| Crystal | Symmetry | Method | Heat of formation [eV per atom] |
|---|---|---|---|
| Na$_{3}$ReF$_{8}$ | I4/mmm | DFT-r2SCAN | -2.72 |